Compound, Space group, System, Functional, "Defect's deepest level, from the nearer band edge [eV]", "Defect's donor level, below the conduction-band bottom [eV]", Height of Cu's acceptor level above the valence-band top [eV]
Mg3ZnTe4, P-43m, Cu on Mg's site, "r²SCAN+rVV10, against HSE06's band edges", 0.91, 2.57, 0.91